{"compound": "Zn2Eu2As3", "space_group": "C2/m, #12", "method": "PBE+U", "unit cell volume (28 atoms) [Å³]": 669.5}
{"compound": "MoGa4Mg3Ag8F28", "space_group": "Pm, #6", "method": "DFT (r2SCAN)", "unit cell volume (Z = 1) [Å³]": 574.2}
{"compound": "ordered W0.5Mo0.5SSe", "space_group": "P-6m2, #187", "method": "PBE+D3(BJ)", "unit cell volume [Å³]": 111.2, "number of atoms in the cell": 6}
{"compound": "HgMgSeTe", "space_group": "R3m", "method": "PBE+D3(BJ)", "unit cell volume (hexagonal axes) [Å³]": 366.3, "number of formula units Z": 3}
{"compound": "Cd2MgS3", "space_group": "P-3m1, #164", "method": "LDA+U", "conventional cell volume [Å³]": 110.2, "number of atoms in the cell": 6, "volume per atom [Å³]": 18.37}
{"compound": "Al2BeO4", "space_group": "P-3m1, #164", "method": "DFT (r2SCAN)", "volume of the conventional unit cell (Z = 2) [Å³]": 114.5}
{"compound": "CuHfSi2", "space_group": "P4/nmm, #129", "method": "PET-OMAD-S (machine-learned potential)", "volume of the conventional unit cell (8 atoms) [Å³]": 118.5}
{"compound": "Sn2ZnPt2Mg", "space_group": "I-42d, #122", "method": "r²SCAN+rVV10", "unit cell volume [Å³]": 478.3, "number of formula units Z": 4}
{"compound": "LiNb3O8", "space_group": "C2/c", "method": "DFT (r2SCAN)", "cell volume V (48 atoms) [Å³]": 551.6, "volume per atom [Å³]": 11.49}
{"compound": "Mo4S3SeTe4", "space_group": "P3m1, #156", "method": "r²SCAN+rVV10", "volume of the conventional unit cell [Å³]": 260.0, "number of formula units Z": 1, "volume per atom [Å³]": 21.66}
{"compound": "Al3BP4", "space_group": "P-43m", "method": "DFT-PBE", "conventional cell volume (8 atoms) [Å³]": 147.0}
{"compound": "CuNa2KO2", "space_group": "I4mm, #107", "method": "PBEsol+D4", "cell volume V [Å³]": 198.5, "number of atoms in the cell": 12}
{"compound": "Ba16Cu7ThHfTe7O48", "space_group": "Amm2", "method": "r²SCAN+U", "unit-cell volume (Z = 2) [Å³]": 2237}
{"compound": "Sn2Ge2Si3", "space_group": "R3m, #160", "method": "SCAN", "unit cell volume (hexagonal axes) [Å³]": 1041, "number of formula units Z": 6}
{"compound": "PtZrHfTe5S", "space_group": "Cm, #8", "method": "rVV10", "cell volume [Å³]": 522.6, "number of formula units Z": 2, "volume per atom [Å³]": 29.03}
{"compound": "Hf3MoSc3N8", "space_group": "R-3m, #166", "method": "DFT-PBEsol", "cell volume V (hexagonal axes) [Å³]": 522.4, "number of atoms in the cell": 45, "volume per atom [Å³]": 11.61}